crystal; space group; functional; B_0 [GPa]
Pd4Pt5In4; I4/m; r²SCAN; 174